Calculated properties

## Mg2Co3O8 (space group P-1), at 300 K
r2SCAN+U results
intragranular κ_lat along the a axis (grain size 100 nm): 13 W/(m K)
κL along b in a single 100 nm grain: 14 W/(m K)
c-axis lattice thermal conductivity of a single 100 nm grain: 9.1 W/(m K)

## Ag2GeSSe2 (space group Cmc2_1)
PBEsol results
DOS near EF (about ±0.4 eV): 0.112 states/eV per atom

## Mg2Pt5ZnB2 (space group P4/mbm)
r²SCAN results
calculated energy gap including spin-orbit interaction: 0.00 eV

## Y4AlGe3 (space group Pmm2)
r²SCAN results
yttrium 4d density of states at the Fermi energy per eV per yttrium atom: 0.83
aluminum 3p density of states at the Fermi energy per eV per aluminum atom: 0.30
germanium 4s density of states at the Fermi energy per eV per germanium atom: 0.007
germanium 4p density of states at the Fermi energy per eV per germanium atom: 0.17

## Sc8Ni2In (space group C2/m)
r²SCAN results
NN Sc–Ni separation: 2.50 Å
NN Sc–In separation: 3.13 Å

## Rb2HoTmS4 (space group P2/m)
r2SCAN+rVV10 results
energy separation ΔE to the next valence band: 0.00 eV

## Li2MnRuO6 (space group C2)
r2SCAN+U results
NN Mn–O separation: 1.87 Å
NN Ru–O separation: 1.88 Å
NN Li–O separation: 2.02 Å

## Sr2DyTaO6 (space group P2_1/c)
r2SCAN, of the electrons alone, at long wavelengths results
birefringence Δn: 0.010
n: 2.016

## Si (001)/PdSi interface, with interfacial Sr
r2SCAN with HSE06 band edges results
remark: this method failed its lab check
n-type SBH: 0.40 eV
p-type SBH: 0.72 eV

## LaV0.5Fe0.5O3 (space group P2_1/c), random alloy
r2SCAN+U results
volume: 12.2 Å^3/atom

## LiRa2PO2N2 (space group Cmc2_1)
r2SCAN+rVV10 results
shear modulus μ: 31 GPa
E-modulus: 84 GPa

## Cd4SeS3 (space group Pmn21), holes
HSE06+SOC results
S (300 K, doping 1e+18 cm⁻³): 534 uV/K
S (300 K, doping 1e+19 cm⁻³): 338 uV/K
S (300 K, doping 1e+20 cm⁻³): 162 uV/K
S (300 K, doping 1e+21 cm⁻³): 63 uV/K

## Sr3CdRhO6 (space group R-3c)
HSE06 results
calculated band gap Eg: 1.40 eV

## BaAl2(P2O7)2 (space group P-1), Ti dopant on an Al site, in the growth that favours it most
r2SCAN with HSE06 band edges results
formation energy at the VBM for charge state +1: -3.03 eV
formation energy at the VBM for charge state -1: 7.30 eV
formation energy at the VBM for charge state -2: 14.43 eV
formation energy at the VBM for charge state -3: 22.55 eV

## LaYIr4Si4 (space group P4/mmm)
r²SCAN results
L* (CIELAB colour): 72
a* value: 3
CIELAB yellow-blue coordinate b*: 1
C* (CIELAB color): 3

## GeO2 (10-10) (P3_121) covered by MgB7 (011) (Imma)
r2SCAN+rVV10 with HSE06 band edges results
valence band offset (film relative to the substrate): 3.58 eV
conduction band offset (film relative to the substrate): 0.297 eV

## Zr3Ru4P4 (space group Immm)
r²SCAN results
volume: 15.0 Å^3/atom

## Gd2SnAt2 (space group P-3m1)
r2SCAN+rVV10 shifted to the HSE06 gap results
ordinary index no at 589 nm (E ⊥ c): 1.99
refractive index at 589 nm for light polarized along c: 3.37

## PdIrSe6 (space group P-1)
r2SCAN+rVV10 results
bulk modulus B0: 43 GPa

## Ni3Pt3Ga2 (space group Pmmm)
r²SCAN results
worst-axis ρ0λ: 15.6 ×10⁻¹⁶ Ω m²
transport spin polarization: 2 %

## C6H12N5NaO5 (space group P-1)
r2SCAN+rVV10 results
bulk/shear modulus ratio: 2.98
longitudinal sound velocity: 4.42 km/s
shear-wave speed cs: 2.13 km/s
mean sound speed: 2.40 km/s
T_Debye: 341 K
κ_min: 1.1 W/(m K)

## TiFeIr6 (space group P4/mmm)
r²SCAN results
maximum integrated spin magnetization within an atomic sphere: 3.27 μB

## YMg9Cu2 (space group I41/amd)
r²SCAN results
volume: 21.0 Å^3/atom

## ZrPdAuSn (space group F-43m)
AM05 results
DOS near EF (about ±0.2 eV): 0.399 states/eV per atom
average vF: 6.158 10⁵ m/s

## Cu5Pd81Si14 glass
r²SCAN results
remark: a learned potential made the glass; this method failed its lab check
total thermal conductivity at 100 K: 3.52 W/(m K)
total thermal conductivity at 150 K: 5.05 W/(m K)
total thermal conductivity at 200 K: 6.50 W/(m K)
total thermal conductivity at 250 K: 7.92 W/(m K)
total thermal conductivity at 400 K: 12.1 W/(m K)
total thermal conductivity at 500 K: 14.8 W/(m K)

## ScSI (space group Pmmn)
HSE06, corrected for spin-orbit coupling results
calculated minimum direct band gap: 2.77 eV

## SrAgBi (space group P63/mmc), (10-12) surface, ending in AgBi over 2 Sr
r2SCAN+rVV10 results
surface energy: 0.72 J m-2

## P63mc CdS(10-10) on Fm-3m LiH(100)
r2SCAN+rVV10 results
ideal work of separation (W_sep): 0.490 J m-2
shortest film–substrate distance: 1.95 Å
interface dipole: 1.58 eV

## Sr2MgTeO6 (space group C2/m), Mg antisite on the Sr site
r2SCAN with HSE06 band edges results
unpaired electron count at charge +1: 1
unpaired electron count at charge 0: 0.00
unpaired electron count at charge -2: 0.00

## CaV2O5 (space group Pmmn)
PBEsol+U results
frequency of the most intense IR-active phonon: 569 cm⁻¹
maximum IR mode intensity: 1734 km/mol
total integrated IR intensity: 6470 km/mol
largest ωLO among the polar modes: 997 cm⁻¹

## I4/mmm In(101) on F-43m CuI(111)A, fit 2
r2SCAN+rVV10 with HSE06 band edges results
remark: this method failed a lab check: a barrier's change between two metals on one substrate
n-type SBH: 1.86 eV
p-type SBH: 0.696 eV

## K0.5Ag0.5Ta0.5Nb0.5O3/Ba0.5Pb0.5TiO3 on KTaO3(001)
a dielectric-dependent hybrid+SOC results
remark: this method failed a lab check: barrier for electrons
conduction band offset (second layer relative to the first layer): 0.042 eV